First-principles data

ZnAlCr4S8 [F-43m, cubic]
functional: r2SCAN meta-GGA
rigidity modulus: 44.7 GPa
elastic modulus (E): 115 GPa
Poisson's ratio ν: 0.29
density: 3.69 g/cc
bulk modulus: 90.2 GPa
universal elastic anisotropy (AU): 0.21

Cs2SrCd2O4 [C2/m, monoclinic]
functional: r2SCAN meta-GGA
me* at 22° from the ab-plane normal: 0.26 m0
conduction-band effective mass at 3° from [10−1]: 0.56 m0
effective mass of electrons along the crystallographic b axis: 0.59 m0

CaMnF6 [R-3, rhombohedral], +1% biaxial strain in the (0001) plane
functional: DFT (PBEsol)
magnetic moment per atom: 0.38 Bohr magnetons per atom

CrMoAs2 [Pmc2_1, orthorhombic], (0 1 0) facet, 18.7 Å film
functional: DFT (PBEsol)
N(E) within ~0.2 eV of EF: 0.905 states/eV per atom

Rh2AuGe4 [R-3m, rhombohedral]
functional: r2SCAN meta-GGA
abs. cross section per particle volume (small sphere in water, 400–700 nm): 15 μm²/μm³
abs. cross section per particle volume (small sphere in water, 700–1350 nm): 5.8 μm²/μm³

yttrium chromate(VI) [Fddd, orthorhombic]
functional: r²SCAN shifted to the HSE06 gap
long-wavelength limit of the optical refractive index n∞: 2.12
high-frequency dielectric constant: 4.47
real part of the complex refractive index at 589 nm: 2.21
optical birefringence (λ → ∞): 0.106
Δn(589 nm): 0.115
νd: 15

BaCaLaSbO6 [P-1, triclinic]
functional: r²SCAN shifted to the HSE06 gap
absorption threshold for vertical transitions at α = 1 μm⁻¹: 5.91 eV
calculated onset–gap separation (E_onset − E_gap): 0.52 eV
absorption threshold for vertical transitions at α = 10 μm⁻¹: 6.22 eV
α_dir(589 nm): 0.00 per μm
ideal PCE at 0.5 μm absorber thickness (direct transitions only): 0.0 %

Zr6TiBi2 [P-62m, hexagonal]
functional: r2SCAN meta-GGA
interband ε2 at 0.5 eV: 66
interband ε2 at 0.75 eV: 53
interband ε2 at 1 eV: 39
interband ε2 at 1.25 eV: 31
interband ε2 at 1.5 eV: 31
interband ε2 at 2 eV: 22

CoInSn [F-43m, cubic]
functional: DFT-LDA
N(E) within ~0.2 eV of EF: 0.702 states/eV per atom
average vF: 5.895 10⁵ m/s

Li3LaAs2 [P-3m1], (10-10) surface, 11.2 Å film
functional: r2SCAN meta-GGA
surface energy σ: 1.15 J/m²

bct In (101) deposited on tetragonal CuInSe2 (101)
functional: r²SCAN+rVV10
minimum distance across the interface d_min: 2.77 angstrom
interface dipole barrier: -0.91 eV

KAuCl2 [R-3m]
functional: r²SCAN+rVV10
calculated SOC-corrected minimum direct gap: 3.45 eV

SmNiSi3 [Cmmm, orthorhombic]
functional: r2SCAN meta-GGA
E_f: -0.70 eV/atom

C24H20Mn3N10O10 [P-1, triclinic]
functional: r²SCAN+rVV10
rate of change of the band gap with pressure: -97.1 meV/GPa
calculated volumetric deformation potential of the energy gap: 1.73 eV
calculated hydrostatic deformation potential of the lowest direct gap (dE/d ln V): 2.37 eV
volume dependence of the magnetic moment, ∂ln m/∂ln V: -0.03
bulk modulus: 17.9 GPa

ordered Ti3In0.75Al0.25 [P4/mmm, tetragonal]
functional: r2SCAN meta-GGA
resistivity × MFP, worst axis: 29.6 ×10⁻¹⁶ Ω m²
current spin polarization: 6 %

CuNiO2 [C2/m]
functional: GW (G0W0@r²SCAN)
quasiparticle renormalization factor Z at the VBM: 0.68
QP renormalization factor Z_CBM: 0.64